Computed values

| compound | symmetry | case | functional | result |
|---|---|---|---|---|
| Ir5Sn7 | I4mm | - | the RPA on formation and cohesion (on r2SCAN's orbitals) | cohesive energy by the RPA 5.30 eV per atom |
| RuAg$_{2}$F$_{6}$ | P4/mnc | - | r2SCAN shifted to the HSE06 gap | calculated onset above band gap 0.64 eV; onset of direct absorption at 10 per μm 3.22 eV; direct absorption at 589 nm 0.00 per μm; efficiency of an ideal solar cell 0.5 μm thick by direct absorption 2.8 % |
| In$_{2}$ZnAs$_{2}$Te | P3m1 | - | r2SCAN+rVV10 | energy of formation -0.4 eV per atom |
| BiZnBa$_{2}$P | P2$_{1}$/m | - | HSE06 + SOC | undoped Seebeck coefficient with scattering by density of states (600 K) 526 μV/K; undoped Seebeck coefficient with scattering by density of states (900 K) 352 μV/K |
| BiBaS$_{2}$F(100) | P4/nmm | thickness t = 4.2 Å | DFT-HSE06 | surface ionization energy 6.3 eV |
| Hg$_{3}$TeS$_{2}$F$_{6}$ | P$\bar{3}$m1 | - | r2SCAN+rVV10 | nearest neighbours (Te–F) 2.07 Å; nearest neighbours (Hg–S) 2.37 Å |
| K2Ca6Si4O15 | P2/c | N on O's site, site 2e at 0 0.26 0.25 | r2SCAN with HSE06 band edges | emission width at 300 K (electron capture at charge 0) 0.77 eV |
| RbSrI3 | Cmcm | - | diffusion Monte Carlo on cohesion (with LDA's fixed nodes) | cohesive energy by diffusion Monte Carlo 3.26 eV per atom |